Calculated properties

crystal, space group, case, method, "⟨κ_l⟩ (300 K, BTE, HSE06, one element assigned a different mass) [W/(m·K)]", "κ_L along the highest-κ_L direction with one element's mass modified (BTE, HSE06, 300 K) [W/(m·K)]", "phonon thermal conductivity κ_ph in the lowest-κ direction at room temperature, from the Boltzmann equation with the HSE06 hybrid functional and a modified mass for one element [W/(m·K)]", "phonon thermal conductivity anisotropy (highest/lowest direction) at room temperature from the Boltzmann equation in HSE06, with mass substitution on one element", HSE06-BTE mean phonon thermal conductivity κ_ph at room temperature with no isotope disorder and the mass of one element substituted [W/(m·K)], "mean relative phonon linewidth at room temperature (BTE, HSE06, one element's mass changed) [%]"
CdZn4Te5, P3m1, "temperature: 300, mass of: Cd, mass: 24.3", "Boltzmann equation in the hybrid HSE06, with Cd's mass set to 24.3", 9.12, 10.09, 7.18, 1.41, 9.40, 1.05